formula, symmetry, system, theory, result
As4S3Se2, C2/c, "-3.6% uniaxial strain along [100], other dimensions held", rev-vdW-DF2, strong-absorption onset (α = 10 μm⁻¹) 1.367 eV; reflectance at 589 nm 43.39 %; real refractive index (589 nm) 4.076; real refractive index (193 nm) 1.536; extinction coefficient k at 193 nm 1.856
cesium cyanide, R3m, -, DD-PBE0, strong-absorption onset (α = 10 μm⁻¹) 9.573 eV; reflectance at 589 nm 4.235 %; real refractive index (589 nm) 1.518; extinction coefficient k at 589 nm 0.000; real refractive index (193 nm) 1.618; extinction coefficient k at 193 nm 0.000
Ca3O4Zn, Amm2, -, r2SCAN, strong-absorption onset (α = 10 μm⁻¹) 3.918 eV; reflectance at 589 nm 9.538 %; real refractive index (589 nm) 1.894; extinction coefficient k at 589 nm 0.000; real refractive index (193 nm) 2.177; extinction coefficient k at 193 nm 0.761
Al2BiLaO6, P-3m1, on the lattice of LaYAl2O6, r2SCAN, strong-absorption onset (α = 10 μm⁻¹) 4.393 eV; reflectance at 589 nm 13.36 %; real refractive index (589 nm) 2.152; extinction coefficient k at 589 nm 0.000; real refractive index (193 nm) 2.396; extinction coefficient k at 193 nm 0.694